Task: estimate the r2SCAN meta-GGA result for monoclinic Mg8IrGe2 in C2/m, no. 12.
Answer: principal component of the electric field gradient at the germanium site -1.31 ×10²¹ V/m², modulus of the germanium nuclear quadrupole coupling e²Qq/h 6.22 MHz and highest ν_NQR(Ge) 1.03 MHz

Q: What does r2SCAN meta-GGA give for orthorhombic Ba3Ir3In in Cmcm, no. 63?
A: The principal component of the electric field gradient at the indium site is 21.9 ×10²¹ V/m², the In quadrupolar asymmetry parameter ηQ is 0.54, the modulus of the indium nuclear quadrupole coupling e²Qq/h is 409 MHz and the highest ν_NQR(In) is 66.5 MHz.

Q: What does r2SCAN+rVV10 give for NaCHN4·H2O in Pmma?
A: The principal component of the electric field gradient at the sodium site is -0.94 ×10²¹ V/m², the Na quadrupolar asymmetry parameter ηQ is 0.17, the modulus of the sodium nuclear quadrupole coupling e²Qq/h is 2.37 MHz, the highest ν_NQR(Na) is 1.19 MHz, the principal component of the electric field gradient at the carbon site is -1.97 ×10²¹ V/m² and the C quadrupolar asymmetry parameter ηQ is 0.93.

Task: estimate the r2SCAN meta-GGA result for La2Pt15Ag2 in R-3m.
Answer: principal component of the electric field gradient at the lanthanum site 11.8 ×10²¹ V/m², La quadrupolar asymmetry parameter ηQ 0.00, modulus of the lanthanum nuclear quadrupole coupling e²Qq/h 58.7 MHz, highest ν_NQR(La) 12.6 MHz, principal component of the electric field gradient at the silver site 8.99 ×10²¹ V/m² and Ag quadrupolar asymmetry parameter ηQ 0.00

Q: What does r2SCAN meta-GGA give for tetragonal CaIrAuGa2 in P4/nmm, no. 129?
A: The principal component of the electric field gradient at the calcium site is 1.36 ×10²¹ V/m², the Ca quadrupolar asymmetry parameter ηQ is 0.00, the modulus of the calcium nuclear quadrupole coupling e²Qq/h is 1.34 MHz and the highest ν_NQR(Ca) is 0.288 MHz.

Q: What does r2SCAN meta-GGA give for orthorhombic NbMo6Cr in Amm2, no. 38?
A: The principal component of the electric field gradient at the niobium site is -0.58 ×10²¹ V/m², the Nb quadrupolar asymmetry parameter ηQ is 0.16, the modulus of the niobium nuclear quadrupole coupling e²Qq/h is 4.46 MHz, the highest ν_NQR(Nb) is 0.741 MHz, the principal component of the electric field gradient at the chromium site is -0.07 ×10²¹ V/m² and the Cr quadrupolar asymmetry parameter ηQ is 0.35.

Q: What does r2SCAN meta-GGA give for rhombohedral BaCu2In in R-3m, no. 166?
A: The principal component of the electric field gradient at the barium site is -12.6 ×10²¹ V/m², the Ba quadrupolar asymmetry parameter ηQ is 0.00, the modulus of the barium nuclear quadrupole coupling e²Qq/h is 71.7 MHz, the highest ν_NQR(Ba) is 35.8 MHz, the principal component of the electric field gradient at the copper site is 6.08 ×10²¹ V/m² and the Cu quadrupolar asymmetry parameter ηQ is 0.00.

Task: estimate the r2SCAN meta-GGA result for tetragonal MnPd12Ag3 in P4/mmm, no. 123.
Answer: principal component of the electric field gradient at the manganese site -0.44 ×10²¹ V/m², Mn quadrupolar asymmetry parameter ηQ 0.00, modulus of the manganese nuclear quadrupole coupling e²Qq/h 3.50 MHz and highest ν_NQR(Mn) 1.05 MHz

Q: What does r2SCAN+U give for NiTaO4 in I41md?
A: The principal component of the electric field gradient at the nickel site is -3.28 ×10²¹ V/m², the Ni quadrupolar asymmetry parameter ηQ is 0.34, the modulus of the nickel nuclear quadrupole coupling e²Qq/h is 12.9 MHz, the highest ν_NQR(Ni) is 6.56 MHz, the principal component of the electric field gradient at the tantalum site is -22.3 ×10²¹ V/m² and the Ta quadrupolar asymmetry parameter ηQ is 0.26.

Task: estimate the r2SCAN meta-GGA result for tetragonal Sc9HfIn2 in P4/mmm, no. 123.
Answer: principal component of the electric field gradient at the hafnium site -3.87 ×10²¹ V/m², Hf quadrupolar asymmetry parameter ηQ 0.00, modulus of the hafnium nuclear quadrupole coupling e²Qq/h 315 MHz, highest ν_NQR(Hf) 67.6 MHz, principal component of the electric field gradient at the indium site 3.46 ×10²¹ V/m² and In quadrupolar asymmetry parameter ηQ 0.00

Q: What does r2SCAN meta-GGA give for monoclinic Mg7In2Ga2 in C2/m, no. 12?
A: The principal component of the electric field gradient at the indium site is 6.97 ×10²¹ V/m², the In quadrupolar asymmetry parameter ηQ is 0.26, the modulus of the indium nuclear quadrupole coupling e²Qq/h is 130 MHz, the highest ν_NQR(In) is 21.6 MHz, the principal component of the electric field gradient at the gallium site is -5.79 ×10²¹ V/m² and the Ga quadrupolar asymmetry parameter ηQ is 0.91.

Q: What does r2SCAN meta-GGA give for cubic V6RhIr in Pm-3, no. 200?
A: The principal component of the electric field gradient at the vanadium site is 1.17 ×10²¹ V/m², the V quadrupolar asymmetry parameter ηQ is 0.85, the modulus of the vanadium nuclear quadrupole coupling e²Qq/h is 1.47 MHz, the highest ν_NQR(V) is 0.290 MHz, the principal component of the electric field gradient at the rhodium site is 0.00 ×10²¹ V/m² and the principal component of the electric field gradient at the iridium site is 0.00 ×10²¹ V/m².